Simulation summary

r²SCAN run on orthorhombic NbCoSi (space group Pnma) finished: permittivity at 633 nm (ε1) = 6.0, permittivity at 633 nm (ε2) = 27
r²SCAN run on tetragonal Rh₅Zn₄In (space group P4/mmm) finished: permittivity at 633 nm (ε1) = -0.63, permittivity at 633 nm (ε2) = 16
r²SCAN run on hexagonal Ti₄C₃P (space group P6₃/mmc) finished: permittivity at 633 nm (ε1) = 5.4, permittivity at 633 nm (ε2) = 17
r²SCAN run on rhombohedral Ag₆Ga₃Al₂ (space group R-3m) finished: permittivity at 633 nm (ε1) = -22, permittivity at 633 nm (ε2) = 19
r²SCAN run on ScMgPd (space group P-62m) finished: permittivity at 633 nm (ε1) = -10, permittivity at 633 nm (ε2) = 12
r²SCAN run on orthorhombic V₆Si₅ (space group Ibam) finished: permittivity at 633 nm (ε1) = 3.1, permittivity at 633 nm (ε2) = 22
r²SCAN run on La5Al2Sn5 (space group C2/m) finished: permittivity at 633 nm (ε1) = 1.7, permittivity at 633 nm (ε2) = 18
r²SCAN run on cubic MgPdAgAl (space group F-43m) finished: permittivity at 633 nm (ε1) = -8.3, permittivity at 633 nm (ε2) = 2.1
r²SCAN+rVV10 run on orthorhombic InSn₄Te₅ (space group Immm) finished: permittivity at 633 nm (ε1) = -24, permittivity at 633 nm (ε2) = 53
r²SCAN run on monoclinic ordered SrGe₀.₅Si₀.₅ (space group P2₁/m) finished: permittivity at 633 nm (ε1) = 14, permittivity at 633 nm (ε2) = 7.2
r²SCAN run on tetragonal YMg₂Ga₂ (space group I4/mmm) finished: permittivity at 633 nm (ε1) = -8.7, permittivity at 633 nm (ε2) = 18
r²SCAN run on Y2AcS4 (space group Cmcm) finished: permittivity at 633 nm (ε1) = 2.8, permittivity at 633 nm (ε2) = 1.1